Calculated properties

We ran PBEsol on trigonal ZnIrBr6 (#143) (remark: doubtful: the cells may differ in a second way, such as a distortion that only some of them made, so their differences needn't come from the stated change) and found that its ΔE vs. R-3 order is -3.599 meV per atom.